DFT results

tetragonal potassium tetraperoxovanadate (K3V(O2)4) (space group No. 121) was studied in r2SCAN, where its Cv (T = 50 K) equals 60 J/(mol K), its Cv (T = 100 K) equals 125 J/(mol K), its Cv (T = 200 K) equals 198 J/(mol K), its Cv (T = 298 K) equals 234 J/(mol K), its Cv (T = 600 K) equals 277 J/(mol K) and its Cv (T = 1000 K) equals 290 J/(mol K). orthorhombic magnesium iridium oxide (Mg3IrO5) (space group No. 31) was studied in PET-OMat, harmonic, on a structure that the potential relaxed and DFT didn't, where its edge ratio ν_high/ν_low of the lowest-lying vibrational band gap predicted by an ML potential (1 for a gapless spectrum) equals 1, its zero-point vibrational energy (ZPVE) from a machine-learning interatomic potential equals 70.7 meV/atom and its S_vib (298 K, MLIP) equals 143.1 J/(mol K). orthorhombic CaV2O10P2 (space group No. 43) was studied in r2SCAN+U, where its Cv (T = 50 K) equals 26 J/(mol K), its Cv (T = 100 K) equals 92 J/(mol K), its Cv (T = 200 K) equals 190 J/(mol K), its Cv (T = 298 K) equals 248 J/(mol K), its Cv (T = 600 K) equals 326 J/(mol K) and its Cv (T = 1000 K) equals 354 J/(mol K). monoclinic Ba3Se4I2 (space group No. 15) was studied in r2SCAN+rVV10, where its S_vib at 50 K equals 91.8 J/(mol K), its S_vib at 100 K equals 202.5 J/(mol K), its S_vib at 200 K equals 342.9 J/(mol K), its S_vib at 298 K equals 429.3 J/(mol K), its S_vib at 600 K equals 584.1 J/(mol K) and its S_vib at 1000 K equals 698.4 J/(mol K). cubic Sc-Hf-Fe-Co compound ScHfFeCo (space group No. 216) was studied in r2SCAN, where its hull distance equals 101 meV/atom, its atomisation energy per atom equals 5.13 eV atom⁻¹, its electronic DOS g(E_F) equals 0.29 per eV per atom, its bare Sommerfeld coefficient equals 2.76 mJ/(mol K²), its mass density equals 9.12 g/cm^3 and its formation energy per atom including spin-orbit coupling equals -0.195 eV atom⁻¹. Within r2SCAN, monoclinic Sc-Cu-Ga compound Sc5Cu2Ga5 (space group No. 12) is found to have a hull distance of 32 meV/atom, an atomisation energy per atom of 4.10 eV atom⁻¹, an electronic DOS g(E_F) of 0.42 per eV per atom, a bare Sommerfeld coefficient of 12.0 mJ/(mol K²) and a mass density of 5.45 g/cm^3. Within PBEsol+DMFT, orthorhombic Ti-W-Co-Al compound TiWCo6Al4 (space group No. 47) is found to have an electronic heat capacity coefficient of 51.28 mJ/(mol K²). Within PBEsol+DMFT, orthorhombic barium ruthenium oxide (Ba3RuO5) (space group No. 71) is found to have an electronic heat capacity coefficient of 68.238 mJ/(mol K²).